compound	space group	method	absorption of a small sphere in water (400 to 700 nm) [μm²/μm³]	absorption of a small sphere in water (700 to 1350 nm) [μm²/μm³]
Nd2Te5	Cmcm	r2SCAN+rVV10	21	3.7
tetragonal La₂ScPt₄Ge₃	P4̄m2	DFT (r2SCAN)	16	8.8
SrCuSi3	I4mm	DFT (r2SCAN)	10	4.6
orthorhombic Sr₂Ir₃Sb₄	Fmmm	DFT (r2SCAN)	11	3.9
tetragonal Ba₂Ga₃Ge₅	P4̄m2	DFT (r2SCAN)	11	3.8
monoclinic Y₅Pt₂Ge₅	C2/m	DFT (r2SCAN)	16	5.3
orthorhombic Sc₄SbTe₃	Cmmm	r2SCAN+rVV10	15	18
monoclinic TlCuAsSe₃	P2₁/m	r2SCAN+rVV10	8.0	5.1
orthorhombic La₃MgO	Cmmm	r2SCAN+rVV10	28	4.9
trigonal Y₂RuGa₆	P3̄m1	DFT (r2SCAN)	12	4.7
monoclinic La₄Pt₂Ga₅	P2/m	DFT (r2SCAN)	21	4.9
LaIr3Si2	Imma	DFT (r2SCAN)	13	4.8
orthorhombic TbRhGe₂	Immm	DFT (r2SCAN)	14	6.6
cubic Zn₇Ga	Fm3̄m	DFT (r2SCAN)	7.2	0.28
ZrNiAl-type YbPdSn	-	DFT (r2SCAN)	19	6.1
Ti6C2O3N	C2/m	DFT (r2SCAN)	39	3.8